{"compound": "Sr₃PdAg₃", "space_group": "C2/m, #12", "method": "r2SCAN", "energy above the convex hull [meV atom⁻¹]": 32, "cohesive energy of the solid [eV/atom]": 2.94, "total density of states (TDOS) at E_F [per eV per atom]": 0.42, "bare Sommerfeld coefficient [mJ/(mol K²)]": 6.86, "ρ [g/cc]": 5.71}
{"compound": "BaCaPd₂Al₄", "space_group": "Amm2, #38", "method": "r2SCAN", "energy above the convex hull [meV atom⁻¹]": 42, "cohesive energy of the solid [eV/atom]": 3.97, "total density of states (TDOS) at E_F [per eV per atom]": 0.36, "bare Sommerfeld coefficient [mJ/(mol K²)]": 6.80, "ρ [g/cc]": 4.56}
{"compound": "Ba2SrUO6", "space_group": "P21/c", "method": "r2SCAN", "isochoric heat capacity C_V at T = 50 K [J/(mol K)]": 61, "isochoric heat capacity C_V at T = 100 K [J/(mol K)]": 122, "isochoric heat capacity C_V at T = 200 K [J/(mol K)]": 187, "isochoric heat capacity C_V at T = 298 K [J/(mol K)]": 214, "isochoric heat capacity C_V at T = 600 K [J/(mol K)]": 239, "isochoric heat capacity C_V at T = 1000 K [J/(mol K)]": 246}
{"compound": "TaAs", "space_group": "I4₁md, #109", "method": "PBEsol", "lowest zone-centre optic mode frequency (negative when imaginary) [cm-1]": 125.2, "mean coefficient of linear thermal expansion at T = 300 K [10⁻⁶/K]": 6.009, "thermodynamic Grüneisen parameter γ_th at 300 K": 1.515, "constant-pressure heat capacity (Cp) at 300 K [J/(mol K)]": 46.70, "entropy at 298.15 K [J/(mol K)]": 60.22}
{"compound": "Sr₂SnSbAs", "space_group": "P2₁/m, #11", "method": "r²SCAN+rVV10", "isochoric heat capacity C_V at T = 50 K [J/(mol K)]": 61.0, "isochoric heat capacity C_V at T = 100 K [J/(mol K)]": 99.5, "isochoric heat capacity C_V at T = 200 K [J/(mol K)]": 117.5, "isochoric heat capacity C_V at T = 298 K [J/(mol K)]": 121.5, "isochoric heat capacity C_V at T = 600 K [J/(mol K)]": 124.0, "isochoric heat capacity C_V at T = 1000 K [J/(mol K)]": 124.5}
{"compound": "Mg₂GeO₄", "space_group": "I4̄2d, #122", "method": "r²SCAN, quasi-harmonic to first order, at constant pressure, with the electrons' part, if any", "constant-pressure heat capacity C_p at 300 K computed with the r2SCAN functional [J/(mol K)]": 125.3}
{"compound": "Ni₄Zn₃Al", "space_group": "I4/mmm, #139", "system": "cell parameters taken from Pt₄Zn₃Al", "method": "PBEsol+DMFT", "γ [mJ/(mol K²)]": 10.704}
{"compound": "CsAs₄O₆I", "space_group": "P6/mmm, #191", "method": "r²SCAN+rVV10", "S_vib(50 K) [J/(mol K)]": 48, "S_vib(100 K) [J/(mol K)]": 122, "S_vib(200 K) [J/(mol K)]": 239, "S_vib(298 K) [J/(mol K)]": 328, "S_vib(600 K) [J/(mol K)]": 511, "S_vib(1000 K) [J/(mol K)]": 658}
{"compound": "Ca₂MgPt₂Sn₃", "space_group": "Cm, #8", "method": "r2SCAN", "energy above the convex hull [meV atom⁻¹]": 12, "cohesive energy of the solid [eV/atom]": 4.20, "total density of states (TDOS) at E_F [per eV per atom]": 0.37, "bare Sommerfeld coefficient [mJ/(mol K²)]": 6.88, "ρ [g/cc]": 7.85, "formation energy with SOC [eV/atom]": -0.809}
{"compound": "Cu2MgSiSe4", "space_group": "Pmn21", "method": "r2SCAN", "isochoric heat capacity C_V at T = 50 K [J/(mol K)]": 63.2, "isochoric heat capacity C_V at T = 100 K [J/(mol K)]": 121.6, "isochoric heat capacity C_V at T = 200 K [J/(mol K)]": 168.8, "isochoric heat capacity C_V at T = 298 K [J/(mol K)]": 184.0, "isochoric heat capacity C_V at T = 600 K [J/(mol K)]": 195.2, "isochoric heat capacity C_V at T = 1000 K [J/(mol K)]": 198.4}
{"compound": "AuAl₂-based alloy with site fractions of 1/7 Pd on the Au sublattice and 7/14 Bi on the Al sublattice", "method": "r2SCAN", "remark": "it fails the test of stability", "volume change relative to the constituent elements [%]": 2.18, "formation energy (E_form) [eV/atom]": -0.1989, "energy relative to competing phases [eV/atom]": 0.1213}
{"compound": "Mn₅B₂", "space_group": "C2/c, #15", "method": "PBEsol+DMFT", "γ [mJ/(mol K²)]": 37.891}
{"compound": "RbPO₃", "space_group": "C2/c, #15", "method": "r²SCAN, harmonic, at constant volume", "harmonic heat capacity C_V at 298 K (r2SCAN) [J/(mol K)]": 85.0}
{"compound": "Nb12In3Sb", "space_group": "Pmmm", "method": "r2SCAN", "energy above the convex hull [meV atom⁻¹]": 31, "cohesive energy of the solid [eV/atom]": 5.56, "total density of states (TDOS) at E_F [per eV per atom]": 1.45, "bare Sommerfeld coefficient [mJ/(mol K²)]": 54.6, "ρ [g/cc]": 8.80, "formation energy with SOC [eV/atom]": -0.126}
{"compound": "non-crystalline NiB (atomic ratio Ni:B = 83:17)", "method": "r2SCAN", "remark": "a learned potential made the glass", "vibrational entropy at 300 K [k_B per atom]": 3.15, "zero-point energy per atom [meV atom⁻¹]": 46.5}
{"compound": "Ba₃W₂O₉", "space_group": "R3̄c, #167", "method": "r2SCAN", "static bulk modulus B_0 [GPa]": 76, "bulk modulus B at 0 K [GPa]": 73, "bulk modulus B at 300 K [GPa]": 66, "C_p(300 K) [J/(mol K)]": 286, "specific heat capacity at 300 K [J g⁻¹ K⁻¹]": 0.309}